First-principles data

Formula	Symmetry	Case	Functional	Remark	Result	lab value
CdCl2	I41/amd	-	r2SCAN+D4	-	smallest separation ΔE_min to the next band for near-edge hole states 0.00 eV; minimum eigenvalue of the hole effective-mass tensor 2.44 mₑ; m_h* along the heaviest direction 6.53 mₑ; splitting between the top two valence bands at the VBM 0.00 eV	-
U3ZrN4S2	P-3m1	-	the Hubbard-I limit (on PBEsol, with multiplets scaled as the lanthanides' are)	-	f-ion oxidation state (Hubbard-I) 4; valence-band-to-f charge-transfer energy in the Hubbard-I approximation 2.1 eV	-
vanadium molybdenum chloride (VMoCl6)	P-62m, hexagonal	-	r2SCAN+U+rVV10	-	theoretical bandgap 1.5 eV	-
B2 TaMo	-	-	PW91	-	density of electronic states g(E) within roughly 0.2 eV on either side of the Fermi level 0.624 states/eV per atom; average v_F 7.652 10⁵ m/s; orientationally averaged unscreened plasma frequency 7.898 eV; direction-averaged ρλ 6.894 10⁻¹⁶ Ω m²	-
W4Se7S	Cm, monoclinic	sheared by +1.5% between the [001] and [010] axes	PBE+D3(BJ)	doubtful	m_e* 0.45 mₑ	-
Sc2AlN3	I4/mmm	+1.5% uniaxial strain along [001]	GGA-PBEsol	-	elastic modulus C33 348.6 GPa; elastic modulus C44 180.0 GPa; strain energy 2.268 meV/atom; longitudinal stress in uniaxial tension (+) or compression (−) 4.736 GPa; Voigt-Reuss-Hill Poisson ratio ν_VRH 0.191; v_L (polycrystal) 10.08 km/s	-
InGa4P4Sb	Cm, monoclinic	-	GGA-PBE	-	lattice constant a 7.028 angstrom; lattice constant b 4.058 angstrom; cell parameter along the c axis 16.77 angstrom	-
hexagonal close-packed yttrium	-	-	GGA-PBEsol	-	resistivity ρ at 300 K 51 μΩ-cm	resistivity = 59 μΩ cm (hcp, 298 K)